When tetragonal YOF is calculated with r2SCAN+U ΔSCF, scaled to measurement, the estimated position of the lowest-energy 4f–5d absorption of trivalent cerium is 3.43 eV.
When CsGdMgS3 (Cmcm, no. 63) is calculated with r2SCAN+U ΔSCF, scaled to measurement, the estimated position of the lowest-energy 4f–5d absorption of trivalent cerium is 2.70 eV.
We ran r2SCAN+U ΔSCF, scaled to measurement on NaGdSi2N4 (Pca2_1, no. 29) and found that its estimated position of the lowest-energy 4f–5d absorption of trivalent cerium is 2.68 eV.
When YAl3S6 (P-31c, no. 163) is calculated with r2SCAN+U ΔSCF, scaled to measurement, the estimated position of the lowest-energy 4f–5d absorption of trivalent cerium is 2.93 eV.